Computed values

Ca4BiAsO [I4mm] | r2SCAN meta-GGA | powder SHG coefficient: 4.18 pm/V | maximum SHG coefficient d for parallel pump and harmonic polarizations: 7.33 pm/V | Miller δ: 0.014 pm/V
ordered Mg0.5Hg0.5Se [Pmn21, orthorhombic] | r2SCAN meta-GGA | powder SHG coefficient: 41.0 pm/V | maximum SHG coefficient d for parallel pump and harmonic polarizations: 62.1 pm/V | Miller δ: 0.219 pm/V
Ag3Cu3P2S8 [P1, triclinic] | r2SCAN meta-GGA | powder SHG coefficient: 15.6 pm/V | maximum SHG coefficient d for parallel pump and harmonic polarizations: 25.9 pm/V | Miller δ: 0.057 pm/V
WMo2Se2S4 [P3m1, trigonal] | r2SCAN meta-GGA | powder SHG coefficient: 9.83 pm/V | maximum SHG coefficient d for parallel pump and harmonic polarizations: 14.4 pm/V | Miller δ: 0.009 pm/V
ordered Mg0.75Cd0.25Te [P-4m2, tetragonal] | r2SCAN meta-GGA | powder SHG coefficient: 15.3 pm/V | maximum SHG coefficient d for parallel pump and harmonic polarizations: 20.9 pm/V | Miller δ: 0.171 pm/V